First-principles data

According to DFT-r2SCAN, Sn4Ba (I4/mmm) has a resistivity times mean free path along worst axis of 93.2 ×10⁻¹⁶ Ω m². At the DFT-r2SCAN level, Ga3RuSc2 (R-3m) shows a resistivity times mean free path along worst axis of 15.2 ×10⁻¹⁶ Ω m². At the DFT-r2SCAN level, Zr5TaRu4 (P4/mmm) shows a resistivity times mean free path along worst axis of 30.2 ×10⁻¹⁶ Ω m². At the DFT-r2SCAN level, ZnBa3Ge3 (C2/m) shows a resistivity times mean free path along worst axis of 221 ×10⁻¹⁶ Ω m². According to DFT-r2SCAN, In3Ag (R-3m) has a resistivity times mean free path along worst axis of 15.8 ×10⁻¹⁶ Ω m². At the r²SCAN+U level, FeAg2O4 (Fddd) shows a resistivity times mean free path along worst axis of 197 ×10⁻¹⁶ Ω m² and a spin polarisation of current of -99 %. According to DFT-r2SCAN, In3CuY2 (Cm) has a resistivity times mean free path along worst axis of 24.4 ×10⁻¹⁶ Ω m² and a spin polarisation of current of 13 %. According to DFT-r2SCAN, Pd5CrSb (P4/mmm) has a resistivity times mean free path along worst axis of 17.0 ×10⁻¹⁶ Ω m². According to DFT-r2SCAN, Mg3PtCu2 (P-3m1) has a resistivity times mean free path along worst axis of 10.6 ×10⁻¹⁶ Ω m². According to DFT-r2SCAN, Ir2BaGeP (I4mm) has a resistivity times mean free path along worst axis of 33.0 ×10⁻¹⁶ Ω m². At the DFT-r2SCAN level, Ti3S4 (P63/m) shows a resistivity times mean free path along worst axis of 56.1 ×10⁻¹⁶ Ω m². At the DFT-r2SCAN level, Au7CuCa2 (P-4m2) shows a resistivity times mean free path along worst axis of 22.7 ×10⁻¹⁶ Ω m². At the r²SCAN+U level, CrTiO4 (P21/c) shows a resistivity times mean free path along worst axis of 656 ×10⁻¹⁶ Ω m² and a spin polarisation of current of 100 %. At the DFT-r2SCAN level, Mg2AgAl2 (C2/m) shows a resistivity times mean free path along worst axis of 18.4 ×10⁻¹⁶ Ω m². According to DFT-r2SCAN, Pd8InP2 (C2/m) has a resistivity times mean free path along worst axis of 21.0 ×10⁻¹⁶ Ω m². According to DFT-r2SCAN, Zr2ScB6 (P6/mmm) has a resistivity times mean free path along worst axis of 17.1 ×10⁻¹⁶ Ω m².